Q: What does rVV10 give for C20H20S2 (space group P-1, no. 2) (under 2 GPa) (remark: doubtful)?
A: The hole mass (harmonic mean over directions) is 2.096 m_e.

Task: estimate the r²SCAN result for ordered SnSe0.5Te0.5 (space group Pmn21, no. 31) (uniaxial strain ε = +2.4% along [100]).
Answer: hole mass (harmonic mean over directions) 0.196 m_e

Task: estimate the AK13 result for Ac2ZnO4 (space group I4/mmm, no. 139) (-1% biaxial strain parallel to (001)).
Answer: hole mass (harmonic mean over directions) 0.755 m_e

Task: estimate the SOGGA11 result for Cd2CaCs2Te4 (space group C2/m, no. 12).
Answer: hole mass (harmonic mean over directions) 1.225 m_e

Q: What does r²SCAN give for Na15RbCs2As6 (space group P31m, no. 157) (remark: doubtful: the gap is so narrow that the bands may be inverted)?
A: The hole mass (harmonic mean over directions) is 0.881 m_e.

Q: What does PBEsol give for Al2Sr2Si2PN5 (space group P1, no. 1)?
A: The hole mass (harmonic mean over directions) is 0.892 m_e, the shear modulus (Hill average) is 73.33 GPa, the Young's modulus (Hill average) is 186.4 GPa, the highest zone-centre vibration of the computed cell is 950.1 cm⁻¹, the energy of mixing from SrAlSiN3 and SrAlSiP3 in the P21 structure is 91.96 meV/atom and the Poisson's ratio (Hill average) is 0.271.

Task: estimate the revTPSS result for AlGaCu2O4 (space group P-3m1, no. 164) (+1.6% biaxial strain parallel to (0001), zero out-of-plane strain) (remark: doubtful).
Answer: hole mass (harmonic mean over directions) 4.200 m_e

Q: What does r²SCAN give for AgBa2LiSb2 (space group P-6m2, no. 187)?
A: The hole mass (harmonic mean over directions) is 0.136 m_e.

Q: What does SCAN+rVV10 give for HfBaSe3 (space group R-3c, no. 167)?
A: The hole mass (harmonic mean over directions) is 0.242 m_e.

Task: estimate the PBEsol result for Cu2SrO2 (space group I41/amd, no. 141).
Answer: hole mass (harmonic mean over directions) 0.656 m_e

Task: estimate the r²SCAN result for LuBiC3N6 (space group R3) (-2% biaxial strain in the (0001) plane) (remark: doubtful).
Answer: hole mass (harmonic mean over directions) 1.892 m_e

Q: What does r2SCAN-L give for Ag6TaNbS8 (space group P-4m2)?
A: The hole mass (harmonic mean over directions) is 0.847 m_e.

Q: What does r²SCAN give for AgRbPo (space group P4/nmm, no. 129) (remark: doubtful)?
A: The hole mass (harmonic mean over directions) is 0.249 m_e.

Q: What does HSE06+D3(BJ) give for W4Se5STe2 (space group P1, no. 1)?
A: The hole mass (harmonic mean over directions) is 0.751 m_e, the shear modulus (Hill average) is 52.32 GPa, the Young's modulus (Hill average) is 125.6 GPa, the highest zone-centre vibration of the computed cell is 394.4 cm⁻¹, the energy of mixing from W2S3Te and W2Se3Te in the Cm structure is 3.467 meV/atom and the Poisson's ratio (Hill average) is 0.200.

Q: What does GLLB-SC give for MgTiRhTl (space group F-43m) (remark: doubtful)?
A: The hole mass (harmonic mean over directions) is 1.116 m_e.

Q: What does rev-vdW-DF2 give for demicheleite-(Br) (BiSBr) (remark: doubtful)?
A: The hole mass (harmonic mean over directions) is 0.940 m_e.

Task: estimate the PBEsol result for MgSrS2 (space group Pmmn, no. 59).
Answer: hole mass (harmonic mean over directions) 0.639 m_e, shear modulus (Hill average) 29.17 GPa, Young's modulus (Hill average) 74.56 GPa, Poisson's ratio (Hill average) 0.278 and longitudinal speed of sound in a polycrystal 5.436 km/s

Q: What does TASK give for ordered AuBr0.5I0.5 (space group P42cm, no. 101)?
A: The hole mass (harmonic mean over directions) is 0.646 m_e.

Q: What does r²SCAN give for Li3Lu2ScTe6 (space group P-31m)?
A: The hole mass (harmonic mean over directions) is 0.307 m_e, the highest zone-centre vibration of the computed cell is 279.9 cm⁻¹ and the energy of mixing from LiLuTe2 and LiScTe2 in the P-3m1 structure is 2.653 meV/atom.

Task: estimate the PBEsol result for BaCa4Te3Se2 (space group Cm).
Answer: hole mass (harmonic mean over directions) 0.364 m_e

Q: What does N12 give for C16H8F6O6S2 (space group P-1, no. 2) (under 1 GPa) (remark: doubtful)?
A: The hole mass (harmonic mean over directions) is 2.953 m_e.

Q: What does WC give for AuCs (space group Pm-3m, no. 221) (under 8 GPa)?
A: The hole mass (harmonic mean over directions) is 0.033 m_e.

Task: estimate the PBEsol result for SrAu2Se2 (space group C2/c).
Answer: hole mass (harmonic mean over directions) 0.765 m_e, shear modulus (Hill average) 10.78 GPa, Young's modulus (Hill average) 29.87 GPa, Poisson's ratio (Hill average) 0.385 and longitudinal speed of sound in a polycrystal 2.588 km/s

Task: estimate the r²SCAN result for MgCu2Cl4 (space group Aem2, no. 39) (under 1 GPa) (remark: doubtful: this method may have relaxed the cell to another structure than the given one).
Answer: hole mass (harmonic mean over directions) 1.808 m_e

Task: estimate the rVV10 result for C6H10S6 (space group C2, no. 5) (under 6 GPa).
Answer: hole mass (harmonic mean over directions) 2.502 m_e

Task: estimate the r²SCAN result for CaSr3K2Rb2As4 (space group Fmm2, no. 42).
Answer: hole mass (harmonic mean over directions) 0.953 m_e

Task: estimate the rev-vdW-DF2 result for ordered Sc2Se1.5Te1.5 (space group R-3m, no. 166) (+0.75% biaxial strain parallel to (0001)) (remark: doubtful: the gap is so narrow that the bands may be inverted).
Answer: hole mass (harmonic mean over directions) 0.284 m_e

Task: estimate the rev-vdW-DF2 result for CaBi2O4 (space group R-3m).
Answer: hole mass (harmonic mean over directions) 1.582 m_e, elastic constant C11 123.4 GPa, elastic constant C12 102.1 GPa, elastic constant C13 20.02 GPa and elastic constant C33 42.98 GPa

Task: estimate the TASK result for SnHfSr2O6 (space group Fm-3m, no. 225) (under 10 GPa) (remark: doubtful).
Answer: hole mass (harmonic mean over directions) 1.180 m_e

Q: What does HSE06 give for TaAg2LiSe4 (space group I-4, no. 82) (uniaxial strain ε = -3% along [100]) (remark: doubtful)?
A: The hole mass (harmonic mean over directions) is 0.886 m_e.

Task: estimate the TASK result for PbRhTiLi (space group F-43m, no. 216).
Answer: hole mass (harmonic mean over directions) 0.718 m_e

Task: estimate the SG4 result for MgHgZn3S5 (space group R3m).
Answer: hole mass (harmonic mean over directions) 0.470 m_e